DFT results

We ran r2SCAN+D4 on GeIBr (Pmmn) and found that its minimum splitting between the top two valence bands near the VBM is 0.00 eV, its effective hole mass m_h* along the direction of smallest mass is 0.17 m0, its hole effective mass in the heaviest direction is 1.39 m0, its VB1–VB2 splitting at the VBM is 0.17 eV and its avg. intralayer hole eff. mass is 0.28 m0.
We ran r2SCAN+D4 on TaTe4I (P-1) and found that its minimum splitting between the top two valence bands near the VBM is 0.22 eV, its effective hole mass m_h* along the direction of smallest mass is 0.37 m0, its hole effective mass in the heaviest direction is 1.54 m0, its VB1–VB2 splitting at the VBM is 0.32 eV and its electron effective mass averaged in the layer plane is 0.76 m0.